Simulation summary

CdZn2O3 (P3m1, no. 156); DFT-PBE; volume of the unit cell (Z = 2): 166.2 Å³